DFT results

crystal, space group, theory, density [g/cm³], energy above competing phases [meV/atom], cohesive energy [eV/atom], states at Fermi level [per eV per atom]
Ni3BeSi4, #166, DFT-r2SCAN, 5.22, -6, 4.99, 0.17